Calculated properties

CoF6FeNa2 (C2/m) by DFT (PBE) => volume of the conventional unit cell (20 atoms) 241.9 Å³, volume per atom 12.09 Å³
AsBe2CaP (P-3m1) by r2SCAN meta-GGA => volume of the conventional unit cell (10 atoms) 168.3 Å³
KO2RbSSn2 (C2/m) by r2SCAN meta-GGA => volume of the conventional unit cell 370.7 Å³, number of atoms in the cell 14, volume per atom 26.48 Å³
IrNiZn6 (Pmm2) by HSE06 hybrid DFT => volume of the conventional unit cell 108.4 Å³, number of formula units Z 1
GaRh2Sr2Zn (Ibam) by r2SCAN meta-GGA => volume of the conventional unit cell 544.6 Å³, number of formula units Z 4
BrCl2Cu4I (I-4) by GFN1-xTB (tight binding) => volume of the conventional unit cell 380.9 Å³, number of formula units Z 2
IrNiSi (Pnma) by r2SCAN meta-GGA => volume of the conventional unit cell 146.0 Å³, number of atoms in the cell 12
HgSSeZn (P63mc) by SCAN => volume of the conventional unit cell 192.3 Å³, number of atoms in the cell 8, volume per atom 24.03 Å³
cementite (CFe3) (Pnma) by revTPSS => volume of the conventional unit cell 146.4 Å³, number of formula units Z 4, volume per atom 9.150 Å³
CsMoNaO4 (Cc) by r2SCANh => volume of the conventional unit cell 629.4 Å³, number of atoms in the cell 28, volume per atom 22.48 Å³
NaCl3 (Pm-3n) by r2SCAN meta-GGA => volume of the conventional unit cell (8 atoms) 162.8 Å³
Al6Cu2Ru (Cmcm) by DFT (PBE) => volume of the conventional unit cell 598.9 Å³, number of formula units Z 4, volume per atom 16.64 Å³
Br2CaHg (R-3m) by DFT (PBEsol) => volume of the conventional unit cell (hexagonal axes, Z = 3) 484.9 Å³
AuInPd3Sn (P3m1) by DFT (PBE) => volume of the conventional unit cell 105.7 Å³, number of formula units Z 1, volume per atom 17.62 Å³
Mn2Pd9Ru (Cmmm) by r2SCAN meta-GGA => volume of the conventional unit cell (Z = 2) 357.1 Å³
Mg4InGa3Sb4Se4 (Pm) by r2SCAN+rVV10 => volume of the conventional unit cell 450.1 Å³, number of formula units Z 1